DFT results

Compound	Space group	Functional	Heat capacity at constant pressure at 300 K by a learned potential [J/(mol K)]
Al9Hf2Os3	#63	a learned potential, quasi-harmonic to first order, at constant pressure, on a structure that the potential relaxed and DFT didn't	312